| crystal | symmetry | system | theory | remark | result | experiment |
|---|---|---|---|---|---|---|
| SrAg2Sn2Cl8 | Pnn2 | - | r²SCAN+rVV10 | - | bulk modulus 17 GPa | - |
| WMoC | Pca21, orthorhombic | - | PBEsol | - | density of states within about 0.4 eV of the Fermi level 0.519 states/eV per atom | - |
| Sr3Ca2(PO4)3F | P1 | - | r²SCAN shifted to the HSE06 gap | - | refractive index at long wavelengths 1.64; electronic permittivity 2.69; refractive index at 589 nm 1.65; birefringence at long wavelengths 0.002; birefringence at 589 nm 0.002; Abbe number 76 | - |
| blödite-type Na2Ni(SO4)2·4H2O | - | - | r²SCAN+U | - | magnetisation 0.096 T | - |
| Cu6SnWS8 | F-43m | - | r2SCAN | - | lattice constant a 10.81 Å; density 4.949 g/cm³; mean distance to the nearest neighbour 2.293 Å | a = 10.856 Å (kiddcreekite, X-ray diffraction), density = 4.917 g/cm³ (cubic, calculated from X-ray cell) |
| MoP4 | C2/c, monoclinic | - | r2SCAN | - | permittivity at 633 nm (ε1) 17; permittivity at 633 nm (ε2) 15 | - |
| Si2C3 | I-4m2 | at 2.5 GPa | HSE06 | - | computed smallest direct gap 2.564 eV | - |
| vacancy-ordered layered perovskite Cs3Bi2Br9 | - | Br vacancy (VBr), 6i Wyckoff site with reduced coordinates (0.16, 0.84, 0.66) | r²SCAN+rVV10 with HSE06 band edges | - | unpaired electrons (charge +1) 0.00; unpaired electrons (charge 0) 1; unpaired electrons (charge -1) 0.00 | - |
| Ta2WSiC4 | P3m1, trigonal | (0001)-plane biaxial strain: +1.6% | HSE06 | without LO-TO splitting | highest zone-center phonon frequency 730 cm⁻¹ | - |
| RbNa2SbO4 | I-42m, tetragonal | (001)-plane biaxial strain: +1% | r2SCAN | - | static dielectric constant 6.3 | - |
| C11H12F2N4O3 | P21, monoclinic | - | r²SCAN+rVV10 shifted to the HSE06 gap | - | refractive index at 589 nm (along b) 1.65; refractive index at 589 nm (perpendicular to the bc plane) 1.68; refractive index at 589 nm (along c) 1.91 | - |
| Cd2OSe | I-42d, tetragonal | Cd vacancy (VCd), at the allowed chemical potentials that minimize its formation energy | r²SCAN with HSE06 band edges | further charges may be stable | formation energy with Fermi level at valence band top (charge +4) 0.34 eV; formation energy with Fermi level at valence band top (charge +3) 0.78 eV; formation energy with Fermi level at valence band top (charge +2) 0.68 eV; formation energy with Fermi level at valence band top (charge 0) 2.15 eV; formation energy with Fermi level at valence band top (charge -1) 3.35 eV; formation energy with Fermi level at valence band top (charge -2) 4.39 eV | - |
| BaSc2Sn2O | P4/mmm, tetragonal | - | r2SCAN | - | volume 23.6 Å³ per atom | - |
| SrCa3O4 | Pm-3m, cubic | - | HSE06 | - | computed band gap 5.02 eV | - |
| C6H12Cl2GeSe2 | Cmc21 | - | r²SCAN+rVV10 shifted to the HSE06 gap | - | refractive index at long wavelengths 1.97; electronic permittivity 3.87; refractive index at 589 nm 2.07; birefringence at long wavelengths 0.303; birefringence at 589 nm 0.461; Abbe number 11 | - |
| NiFeHfO5 | P21/c, monoclinic | - | r²SCAN+U | - | volume 11.0 Å³ per atom | - |
| U2N2Se | P-3m1, trigonal | - | r2SCAN | - | electrons per atom (filled shells, Se 4p) 4.3; band centre from the Fermi level (filled shells, Se 4p) -3.48 eV | - |
| Y2NiRh4B4 | Fmmm | - | r2SCAN | - | volume 13.0 Å³ per atom | - |
| V3Ru4Zn | R-3m | (11-20) surface, 10.5 Å film | HISS | - | work function 4.84 eV | - |
| MgCd4TeS4 | Imm2 | - | BEEF-vdW | - | energy of mixing from MgCd4Te5 and MgCd4S5 in the Imm2 structure 39.04 meV/atom | - |
| CeMo2O8 | P-3m1 | - | r²SCAN+rVV10 | - | mean Bader basin volume (Ce) 16.2 Å³; mean Bader basin volume (Mo) 10.8 Å³; mean Bader basin volume (O) 15.9 Å³ | - |
| Pd2Au3Zn | P-1, triclinic | - | r2SCAN | - | field gradient Vzz (Zn) -1.73 ×10²¹ V/m²; field gradient's asymmetry (Zn) 0.44; quadrupole coupling size (Zn) 5.09 MHz; highest NQR line (Zn) 1.47 MHz | - |
| HfO2 | Pa-3 | - | r2SCAN | - | median energy of the optical transitions 9.346 eV | - |
| ScMgNiPd | F-43m, cubic | - | r2SCAN | - | volume 15.8 Å³ per atom | - |
| alluaudite-type NaCo3(HPO4)2(PO4) | - | - | r²SCAN+U | - | bulk modulus 113 GPa | - |
| RhCo4 | R-3m, rhombohedral | - | SOGGA | doubtful: it includes the strain energy of another functional's geometry | formation energy 0.10 eV per atom | - |
| Rh3PtGe2 | Pmc21, orthorhombic | - | r2SCAN | - | states at the Fermi level 0.68 per eV per atom | - |
| AgScS2 | C2/m | - | r2SCAN | - | elastic constant (C44) 34.0 GPa; elastic constant (C55) 14.2 GPa; elastic constant (C66) 9.7 GPa; elastic constant (C15) 31.2 GPa; elastic constant (C25) 14.7 GPa; elastic constant (C35) -0.7 GPa | - |
| InSbS | Cm, monoclinic | 300 K | r²SCAN+rVV10 | - | lattice thermal conductivity 4.1 W/(m K); isotopically pure lattice thermal conductivity 4.1 W/(m K); lattice thermal conductivity in 100 nm grains 2.3 W/(m K); lattice thermal diffusivity 2.9 mm²/s; isochoric heat capacity 1.41 MJ/(m³ K); heat capacity weighted anharmonic linewidth percent of frequency 1.5 | - |
| Cs3SrNp2O9 | P3m1 | - | r²SCAN+U | - | other spins edge below the valence band top 0.01 eV; other spins edge above the conduction band bottom 0.05 eV | - |
| Pt4Sn | I4/m, tetragonal | - | PET-OMat-S (machine-learned potential) | - | volume 16.6 Å³ per atom | - |
| Nb7Se12 | C2/m, monoclinic | - | r²SCAN+rVV10 | - | elastic constant (C46) -0.2 GPa | - |